- platinum tin sulfide (Pt2SnS6) (C2/m), N_S, Wyckoff 4i, at 0.33 0 0.9 in direct coordinates: HSE E(0/−) - E_VBM 1.12 eV, E_CBM - E(0/−) 0.80 eV
- Bi3(TeO6)(BO3) (P6_3), V_O, crystallographic site 6c, frac. coords. [0.21, 0.75, 0.34]: r²SCAN with HSE06 band edges (remark: further charges may be stable) E(2+/0) - E_VBM 1.66 eV, E_CBM - E(2+/0) 2.37 eV
- 4H-SiC (P63mc), Mg on Si's site next to P on Si's site: HSE E(+/0) - E_VBM 0.30 eV, E_CBM - E(+/0) 2.84 eV, E(0/−) - E_VBM 0.79 eV, E_CBM - E(0/−) 2.35 eV
- CdAl4As4Se (R3m), V_Cd: r²SCAN with HSE06 band edges (remark: further charges may be stable) E(−/2−) - E_VBM 1.08 eV, E_CBM - E(−/2−) 1.16 eV
- Ba2CaTeO6 (Fm-3m), F_O: r²SCAN with HSE06 band edges E(+/−) - E_VBM 3.72 eV, E_CBM - E(+/−) 1.50 eV
- silver copper sulfide (AgCuS) (Pnma), Cl_S: r²SCAN with HSE06 band edges E(+/−) - E_VBM 0.88 eV, E_CBM - E(+/−) 0.34 eV
- monoclinic HfO2 (P21/c), Y on Hf's site next to a vacancy of O: HSE (remark: at or just beyond a band edge in HSE06) E(2−/3−) - E_VBM 5.80 eV, E_CBM - E(2−/3−) -0.11 eV
- Ag2CdSiTeSe3 (Cm), V_Te: r²SCAN+rVV10 with HSE06 band edges E(2+/0) - E_VBM 0.04 eV, E_CBM - E(2+/0) 1.17 eV, E(0/−) - E_VBM 1.03 eV, E_CBM - E(0/−) 0.18 eV, E(−/2−) - E_VBM 1.08 eV, E_CBM - E(−/2−) 0.13 eV
- α-KHF2 (I4/mcm), interstitial F: r²SCAN with HSE06 band edges E(+/0) - E_VBM 1.21 eV, E_CBM - E(+/0) 8.19 eV, E(0/−) - E_VBM 3.46 eV, E_CBM - E(0/−) 5.94 eV
- Ag3BO3 (R-3c), Si on B's site: DD-RSH-CAM E(+/−) - E_VBM 2.53 eV, E_CBM - E(+/−) 0.40 eV
- 2H delafossite CuAlO2, H_i: HSE E(+/0) - E_VBM 0.76 eV, E_CBM - E(+/0) 2.73 eV, E(0/−) - E_VBM 2.27 eV, E_CBM - E(0/−) 1.23 eV
- yttrium scandium selenide (YSc3Se6) (P2_1/m), F_Se, 2e site (0.45, 0.25, 0.11): r²SCAN with HSE06 band edges E(+/0) - E_VBM 1.14 eV, E_CBM - E(+/0) 0.03 eV
- gallium aluminum nitride (GaAl2N3) (Cm), N_Ga, position 2a, x/a = 0, y/b = 0, z/c = 0: r²SCAN with HSE06 band edges E(2+/+) - E_VBM 0.94 eV, E_CBM - E(2+/+) 3.74 eV, E(+/0) - E_VBM 2.31 eV, E_CBM - E(+/0) 2.37 eV, E(0/−) - E_VBM 2.76 eV, E_CBM - E(0/−) 1.92 eV
- BaAl2Sb2O7 (R32), interstitial H: r²SCAN with HSE06 band edges (remark: further charges may be stable) E(+/−) - E_VBM 3.13 eV, E_CBM - E(+/−) 1.31 eV
- kyanite-type Al2GeO5, Ge_i: r²SCAN with HSE06 band edges (remark: further charges may be stable) E(4+/2+) - E_VBM 3.30 eV, E_CBM - E(4+/2+) 2.74 eV, E(2+/0) - E_VBM 4.57 eV, E_CBM - E(2+/0) 1.47 eV
- ThNF (R-3m), V_Th: r²SCAN with HSE06 band edges E(2+/+) - E_VBM 0.65 eV, E_CBM - E(2+/+) 2.64 eV
- wurtzite GaN (P63mc), Fe on Ga's site next to a vacancy of Ga: HSE E(2−/3−) - E_VBM 2.19 eV, E_CBM - E(2−/3−) 1.00 eV
- copper magnesium indium sulfide (CuMg2InS4) (I-42m), F_S: r²SCAN with HSE06 band edges E(+/0) - E_VBM 1.48 eV, E_CBM - E(+/0) 0.93 eV, E(0/−) - E_VBM 1.79 eV, E_CBM - E(0/−) 0.61 eV
- ScAsS3 (Pnma), S on As's site: r²SCAN+rVV10 with HSE06 band edges E(+/0) - E_VBM 0.57 eV, E_CBM - E(+/0) 1.02 eV, E(0/−) - E_VBM 0.71 eV, E_CBM - E(0/−) 0.88 eV
- CuPt-ordered In2AsP (R3m), C on P's site: HSE E(0/−) - E_VBM 0.02 eV, E_CBM - E(0/−) 0.81 eV
- argutite (GeO2), Si_Ge–N_O: PBE0 (remark: N_O–Si_Ge(+5) may not be converged; N_O–Si_Ge(+4) has rearranged away from the named sites) E(5+/4+) - E_VBM 0.75 eV
- Sr4SeS3 (C2/m), interstitial S: HSE E(+/0) - E_VBM 0.32 eV, E_CBM - E(+/0) 2.95 eV, E(0/2−) - E_VBM 3.11 eV, E_CBM - E(0/2−) 0.17 eV
- indium gallium nitride (InGa2N3) (Cmc2_1), gallium-site vanadium: r²SCAN with HSE06 band edges (remark: further charges may be stable) E(2+/+) - E_VBM 1.44 eV, E_CBM - E(2+/+) 0.72 eV
- AuGeAs (C2), Te_As: HSE E(+/0) - E_VBM 0.45 eV, E_CBM - E(+/0) 0.00 eV